Calculated properties

According to r²SCAN, orthorhombic Zn2Cd2MgO5 (space group Imm2) has a formation enthalpy of -1.66 eV/atom.
According to HSE06, monoclinic ScHgO2 (space group P2/m) has a formation enthalpy of -2.32 eV/atom.
According to r²SCAN, rhombohedral La4GeAsTe2 (space group R-3m) has a formation enthalpy of -1.71 eV/atom.
At the r²SCAN level, orthorhombic CoCaO2 (space group Cmcm) shows a formation enthalpy of -2.04 eV/atom.
At the r²SCAN level, Hf4AuC2 (space group Cmcm) shows a formation enthalpy of -0.82 eV/atom.
According to PBEsol+D3(BJ), tetragonal Au2SrF12 (space group P-4m2) (remark: doubtful: it includes the strain energy of another functional's geometry) has a formation enthalpy of -1.39 eV/atom.
At the r²SCAN level, rhombohedral Ru2V2Ti3 (space group R-3m) shows a formation enthalpy of -0.50 eV/atom.
According to r²SCAN, 4H-RuBaO3 (space group P63/mmc) has a formation enthalpy of -2.05 eV/atom.
When NiSe2 (Pa-3) is measured, the formation enthalpy is -26 kcal/mol (298 K). According to optB86b-vdW, pyrite-type NiSe2 (space group Pa-3) has a formation enthalpy of -0.27 eV/atom.
In experiments on In3Ce (Pm-3m), the formation enthalpy is -47.88 kcal/mol (AuCu3 type, 298 K, DTA). At the MACE-MPA-0 (a learned potential that was trained on PBE), at its own relaxed structure and not DFT's level, cubic In3Ce (space group Pm-3m) shows a formation enthalpy of -0.42 eV/atom.
At the GGA-PBEsol level, tetragonal ZnFe3Hf4 (space group P4/mmm) shows a formation enthalpy of -0.30 eV/atom.
According to HSE06+D3(BJ), Ti2Pt3S4Se6 (space group P3m1) (remark: doubtful: it includes the strain energy of another functional's geometry) has a formation enthalpy of -0.82 eV/atom.
At the r²SCAN level, tetragonal ZnTlKF4 (space group I4mm) shows a formation enthalpy of -2.54 eV/atom.
At the r²SCAN level, orthorhombic ZnCuLa2 (space group Pmm2) shows a formation enthalpy of -0.22 eV/atom.
According to r²SCAN, orthorhombic Au3Ti (space group Pmmn) has a formation enthalpy of -0.36 eV/atom.
According to HSE06, tetragonal Nb2V (space group I4/mmm) has a formation enthalpy of 0.05 eV/atom.